r²SCAN run on Pd3Zn5 (Cmmm, orthorhombic) finished: volume-normalized absorption cross section of a small nanosphere in water (400–700 nm) = 25 μm²/μm³, volume-normalized absorption cross section of a small nanosphere in water (700–1350 nm) = 3.8 μm²/μm³
r²SCAN run on Ca2Pt3Si (P63/mmc) finished: volume-normalized absorption cross section of a small nanosphere in water (400–700 nm) = 20 μm²/μm³, volume-normalized absorption cross section of a small nanosphere in water (700–1350 nm) = 4.6 μm²/μm³
r²SCAN run on SrPdAgGa2 (I-4m2, tetragonal) finished: volume-normalized absorption cross section of a small nanosphere in water (400–700 nm) = 36 μm²/μm³, volume-normalized absorption cross section of a small nanosphere in water (700–1350 nm) = 4.5 μm²/μm³
r2SCAN+rVV10 run on Rb3K2BaBr6 (C2/m, monoclinic) finished: volume-normalized absorption cross section of a small nanosphere in water (400–700 nm) = 2.0 μm²/μm³, volume-normalized absorption cross section of a small nanosphere in water (700–1350 nm) = 11 μm²/μm³